Task: estimate the PET-OMat-S (machine-learned potential) result for PbSi3C6 (Cm, No. 8) (at 10 GPa).
Answer: lowest optical phonon at the zone centre (negative if imaginary) 96.52 cm⁻¹

Task: estimate the HSE06 result for Ni substituting for Nb in KNbO3 (P4mm) (16.7% Ni) (remark: doubtful).
Answer: calculated widest gap near the Fermi level 1.214 eV

Q: What does r²SCAN give for FeCo2Pt5 (Pbam, No. 55)?
A: The magnetisation is 0.94 T and the spin polarisation at Fermi level is -37 %.

Q: What does HSE06 + spin-orbit coupling give for holes in Ba4Bi2O (I4mm)?
A: The highest power factor over relaxation time (300 K) is 3.5 ×10¹⁰ W/(m K² s), the highest power factor over relaxation time (600 K) is 7.9 ×10¹⁰ W/(m K² s) and the highest power factor over relaxation time (900 K) is 12 ×10¹⁰ W/(m K² s).

Q: What does r2SCANh give for silver tetrathioarsenate (Pmn21, No. 31)?
A: The magnetic moment is 0.00 μB/atom.

Task: estimate the HSE06 + spin-orbit coupling result for electrons in LiGaAs2O7 (C2).
Answer: Seebeck coefficient at 900 K (doping 1e+18 per cm³) -516 μV/K, Seebeck coefficient at 900 K (doping 1e+19 per cm³) -319 μV/K and Seebeck coefficient at 900 K (doping 1e+20 per cm³) -141 μV/K

Q: What does PET-MAD-S 1.6 (machine-learned potential) give for In4P3Sb (Pmm2, No. 25) (remark: without LO-TO splitting)?
A: The highest zone-center phonon is 318 cm-1.

Q: What does r2SCAN+rVV10 shifted to the HSE06 gap give for RbCaCdBr5 (C2/c, No. 15)?
A: The refractive index at 589 nm (at 10° from a) is 1.76, the refractive index at 589 nm (along b) is 1.77 and the refractive index at 589 nm (at 12° from c) is 1.80.

Task: estimate the r²SCAN result for AuZnAl4 (P4/mmm, No. 123).
Answer: states at the Fermi level per eV per atom of its element (Au 5d) 0.029, states at the Fermi level per eV per atom of its element (Zn 3d) 0.010 and states at the Fermi level per eV per atom of its element (Al 3p) 0.23

Task: estimate the r²SCAN result for Y2AgO2 (I4/mmm, No. 139).
Answer: permittivity at 633 nm (ε1) 1.6 and permittivity at 633 nm (ε2) 2.1

Q: What does r²SCAN give for Ca4ScN3 (R-3m)?
A: The bulk modulus is 50 GPa.

Q: What does r²SCAN give for CuAuGa2O4 (P-6m2, No. 187)?
A: The rms displacement at 298 K (O, c) is 0.065 Å and the rms displacement at 298 K (O, perpendicular to c) is 0.071 Å.

Q: What does r2SCAN+rVV10 give for the (120) surface of HgZn3S4 (Pmn21, No. 31)?
A: The surface energy is 0.53 J/m2.

Task: estimate the r2SCAN+rVV10 result for In3Ga9O17 (P63/mmc, No. 194).
Answer: formation energy -1.98 eV/atom

Q: What does MACE-MPA-0+D3(BJ) (machine-learned potential) give for ZnAl2SnN4 (I-4, No. 82)?
A: The lowest optical phonon at the zone centre (negative if imaginary) is 164.2 cm⁻¹.

Q: What does r²SCAN give for Zr5Mn4Ga (Pmmm)?
A: The formation energy is -0.13 eV/atom.

Q: What does r²SCAN give for cristobalite-type boron orthophosphate?
A: The largest shear thickness coupling k2 is 1.8 %, the largest clamped film e31f is 0.39 C/m² and the largest harvesting figure is 3.4 GPa.

Task: estimate the r2SCAN + spin-orbit coupling result for electrons in GaNbF6 (R-3) (remark: The electrons are so heavy that they may hop rather than move in bands, which the calculation assumes).
Answer: Seebeck coefficient at 900 K (doping 1e+18 per cm³) -867 μV/K, Seebeck coefficient at 900 K (doping 1e+19 per cm³) -669 μV/K, Seebeck coefficient at 900 K (doping 1e+20 per cm³) -470 μV/K and Seebeck coefficient at 900 K (doping 1e+21 per cm³) -271 μV/K

Q: What does r2SCAN+rVV10 shifted to the HSE06 gap give for CeSe4Br6 (P-1, No. 2)?
A: The calculated onset above band gap is 0.09 eV, the onset of direct absorption at 10 per μm is 1.67 eV, the direct absorption at 589 nm is 29 per μm and the efficiency of an ideal solar cell 0.5 μm thick by direct absorption is 29.1 %.

Q: What does r²SCAN give for ErFe6Ga6 (Immm, No. 71)?
A: The electrons per atom (filled shells, Ga 4p) is 2.3 and the band centre from the Fermi level (filled shells, Ga 4p) is -3.53 eV.

Q: What does r²SCAN give for a neutral Ag vacancy in Ag2SiO3 (P212121) (site 4a at 0.02 0.09 0.28, Ag-rich)?
A: The unrelaxed formation energy is 1.13 eV.

Task: estimate the HSE06 result for Cu5ZnPt2O8 (Immm) (temperature: 300).
Answer: share of the heat-carrying phonons' scattering that is by four-phonon collisions at 300 K by the Boltzmann equation in HSE06 14.2 % and free path beyond which half of the heat is carried at 300 K by the Boltzmann equation in HSE06 80.3 nm

Q: What does MS2 give for antifluorite Li2Te (Fm-3m)?
A: The formation energy is -1.09 eV/atom.
Experiment gives Li2Te (Fm-3m) a formation enthalpy of -85 kcal/mol (298 K).

Q: What does AM05 give for Pb2TeSe (P4/mmm, No. 123) (on the lattice of Ba2TeSe)?
A: The density of states within about 0.2 eV of the Fermi level is 0.546 states/eV per atom and the mean Fermi velocity is 3.522 10⁵ m/s.